DFT results

Calculations on the cubic GaP (100)/tetragonal WO$_3$ (001) heterointerface with r2SCAN+rVV10 with HSE06 band edges yield a valence offset (film less substrate) of 1.70 eV and a conduction offset (film less substrate) of 2.24 eV.
With r2SCAN+rVV10, we obtain for Cl$_8$Pb$_2$PuTl (Pmmm) an electron density of states mass of 11 m_e, an effective density of conduction states at 300 K of 8.6e+20 per cm³, a distance to the next conduction band of its spin of 0.04 eV, a distance to the conduction bottom of the other spin of 1.26 eV, a hole mass of 9.6 m_e and a hole density of states mass of 6.3 m_e.
Calculations on Br$_6$CoCu$_2$ (Ibam) with r2SCAN+U+rVV10 yield a mean Bader charge (Cu) of 0.77 e, a mean Bader charge (Co) of 1.11 e and a mean Bader charge (Br) of -0.44 e.
Calculations on Mn2Pt2O7 (Fd-3m) with r2SCAN+U yield a mean phonon frequency of 372 cm-1, a Debye temperature of the mean phonon frequency of 714 K, a widest phonon gap of 100 cm-1, a zero point energy of 69.2 meV/atom and an isochoric specific heat at 298 K of 0.337 J/(g K).
With hybrid DFT (HSE06), we obtain for CFe$_4$Ga$_2$Mn$_2$ (P4/mmm) a density of states within about 0.4 eV of the Fermi level of 0.257 states/eV per atom, a spin polarisation near the Fermi level of -30.44 %, a shear modulus (Hill average) of 58.38 GPa, a Young's modulus (Hill average) of 146.9 GPa, an elastic constant C11 of 227.9 GPa and an elastic constant C12 of 12.18 GPa.
With hybrid DFT (HSE06), we obtain for the (111) facet of HNdO (P4/nmm) (terminated by H$_2$O$_2$ over 4 Nd, from the bulk band edges) (remark: 4f levels left out) a surface ionization energy of 4.57 eV.
Calculations on LaO$_6$SbTi (Pna2$_1$) with DFT (r2SCAN) yield a calculated least direct gap with spin-orbit coupling of 3.28 eV.
With HSEsol, we obtain for yellow-phase CsI$_3$Pb a calculated band gap of 3.11 eV.
Calculations on cubic CsSnBr3 (Pm-3m) with r2SCAN + spin-orbit coupling (remark: The undoped crystal's own electrons and holes change the coefficient by 10 μV/K or more up to 10¹⁸ per cm³ at 600 K and up to 10¹⁸ at 900 K, and the second set's often at heavier doping and lower temperature too. Those values hang on the gap, and on giving electrons and holes the same relaxation time. r2SCAN usually makes a gap too narrow. HSE06 gives these bands a gap of 0.34 eV) yield a undoped Seebeck coefficient with scattering by density of states (300 K) of 190 μV/K, a undoped Seebeck coefficient with scattering by density of states (600 K) of 137 μV/K and a undoped Seebeck coefficient with scattering by density of states (900 K) of 109 μV/K.
Calculations on MnMoTiV (P4mm) with DFT (r2SCAN) yield a unscreened plasma energy of free electrons of 3.61 eV, a least unscreened plasma energy over polarisations of 1.36 eV, a lowest plasmon of 13.09 eV, a plasmonic quality −ε1/ε2 at 633 nm of 0.06, a sunlight absorbed by an opaque piece of 38 % and a daylight through a 10 nm film of 17 %.
Calculations on AgAl$_3$As$_2$Te$_2$ (P$\bar{4}$m2) with DFT-PBEsol yield an electron effective mass of 0.38 electron masses.
Calculations on monoclinic HO$_2$Tb with DFT (r2SCAN) yield an electron Frohlich coupling of 2.61, an electron polaron binding of 152 meV, an electron polaron mass of 0.79 m_e, a hole Frohlich coupling of 5.24, a hole polaron binding of 320 meV and a mean longitudinal polar phonon of 56 meV.
With r2SCANh, we obtain for Ga$_{15}$O$_{40}$PtRhSn$_7$ (P1) a calculated band gap of 2.51 eV.
With DFT (r2SCAN), we obtain for YRhGa (Pnma) a calculated band gap of 0.00 eV.
Calculations on Co$_2$FeNPt (P4/mmm) with SevenNet-0 (machine-learned potential) yield an elastic constant C44 of 52.44 GPa, a Poisson's ratio (Hill average) of 0.331, a longitudinal speed of sound in a polycrystal of 4.909 km/s, a transverse speed of sound in a polycrystal of 2.467 km/s and an elastic Debye temperature of 373.5 K.
Calculations on Cd$_2$MgTe$_6$Zn$_3$ (P3m1) with PET-OMat-S (machine-learned potential) yield a lowest optical phonon at the zone centre (negative if imaginary) of 20.58 cm⁻¹.
Calculations on LiRhSSe (R3m) with PET-MAD-S 1.6 (machine-learned potential) yield a lowest optical phonon at the zone centre (negative if imaginary) of 143.2 cm⁻¹.
Calculations on the (201) surface of Ti3VC4 (Cmmm) with the study of adsorption in HSE06 (starting from r2SCAN's structures) yield an adsorption energy of O by HSE06 of 0.369 eV.
With r2SCAN+rVV10 with HSE06 band edges, we obtain for the cubic YSe (100)/orthorhombic Cu$_2$ZnSiS$_4$ (010) interface (remark: this method failed a lab check: a barrier's change between two metals on one substrate) an electron barrier of 0.453 eV and a hole barrier of 2.25 eV.
Calculations on Ba2GeO2Te2 (P21/m) with r2SCAN+rVV10 yield a nearest neighbours (Ge–O) of 1.79 Å, a nearest neighbours (Ge–Te) of 2.54 Å and a nearest neighbours (Ba–O) of 2.77 Å.
With DFT (r2SCAN), we obtain for Al$_3$NiSc$_3$Sn$_2$ (P$\bar{6}$2m) a nearest neighbours (Ni–Al) of 2.55 Å, a nearest neighbours (Sc–Ni) of 2.67 Å and a nearest neighbours (Al–Sn) of 2.80 Å.
Calculations on amorphous SiO$_2$/predominantly crystalline HfO$_2$ with an oxide layer of 75% phosphorus and 25% zirconium with r2SCAN with HSE06's opening (remark: a learned potential made the glass) yield a calculated slab gap of 4.783 eV.
Calculations on CeK$_2$O$_8$P$_2$ (I4$_1$/amd) with r2SCAN shifted to the HSE06 gap yield a refractive index at long wavelengths of 1.73, an electronic permittivity of 2.99, a refractive index at 589 nm of 1.81, a birefringence at long wavelengths of 0.015, a birefringence at 589 nm of 0.016 and a Abbe number of 9.6.
With PBEsol+SOC, we obtain for the Ti-Co-Mg compound Ti2CoMg (F-43m, No. 216) (at the lattice parameters of Mn2CoMg) a calculated band gap of 0.00 eV.